First-principles data

When Fd-3m Ti₂C(110)/Fm-3m Cs₂ZrCl₆(110) is calculated with r²SCAN+rVV10, the minimum interfacial distance is 2.13 Å.
When I4/mmm Gd2BiO2(001) on R-3m KNdS2(10-14) is calculated with r²SCAN+rVV10, the minimum interfacial distance is 2.91 Å and the interface dipole potential is 1.49 eV.